{"formula": "BiScGeTe4", "sg": "C2/m", "xc": "r2SCAN+rVV10", "E_exfol [meV Å⁻²]": 27.6, "exfoliation energy without dispersion correction [meV Å⁻²]": 11.8}
{"formula": "La2PBr2", "sg": "P-3m1", "xc": "r2SCAN+rVV10", "E_exfol [meV Å⁻²]": 12.6}